HSE06 run on monoclinic NaTl2WF6 in C2/m finished: maximum absolute site-projected moment within W spheres = 1.48 μ_B
HSE06 run on Li2PbMnBr6 in R3 finished: maximum absolute site-projected moment within Mn spheres = 4.56 μ_B
HSE06 run on rhombohedral K2NiPt3O6 in R-3m finished: maximum absolute site-projected moment within Ni spheres = 1.70 μ_B, maximum absolute site-projected moment within Pt spheres = 0.39 μ_B, maximum absolute site-projected moment within O spheres = 0.12 μ_B
HSE06 run on rhombohedral RhSn4S8 in R-3m finished: maximum absolute site-projected moment within Rh spheres = 0.65 μ_B
HSE06 run on monoclinic Y2CuB4O10 in P2_1/c finished: maximum absolute site-projected moment within Cu spheres = 0.75 μ_B
HSE06 run on CuHPO3·2H2O in P21/c finished: maximum absolute site-projected moment within Cu spheres = 0.80 μ_B
HSE06 run on trigonal BaMoSbO6 in P312 finished: maximum absolute site-projected moment within Mo spheres = 0.54 μ_B
HSE06 run on orthorhombic CaCuMg14O16 in Pmmm finished: maximum absolute site-projected moment within Cu spheres = 0.74 μ_B
HSE06 run on trigonal Ti3SBr7 in P3m1 finished: maximum absolute site-projected moment within Ti spheres = 0.83 μ_B
HSE06 run on tetragonal CePaN2Se in I4mm finished: maximum absolute site-projected moment within Ce spheres = 0.88 μ_B
HSE06 run on CaIrO3 in R-3c finished: maximum absolute site-projected moment within Ir spheres = 0.48 μ_B, maximum absolute site-projected moment within O spheres = 0.11 μ_B
HSE06 run on monoclinic Cs3Ba(AsO4)2 in C2/m finished: maximum absolute site-projected moment within O spheres = 0.40 μ_B
HSE06 run on trigonal KMnRhCl6 in P312 finished: maximum absolute site-projected moment within Mn spheres = 4.49 μ_B
HSE06 run on trigonal Cs3AgCd2F9 in P-3m1 finished: maximum absolute site-projected moment within Ag spheres = 0.64 μ_B
HSE06 run on monoclinic Cs3VF6 in P2_1/c finished: maximum absolute site-projected moment within V spheres = 1.55 μ_B
HSE06 run on monoclinic ordered Cs0.5Li0.5FeCl4 in C2/m finished: maximum absolute site-projected moment within Fe spheres = 3.94 μ_B, maximum absolute site-projected moment within Cl spheres = 0.15 μ_B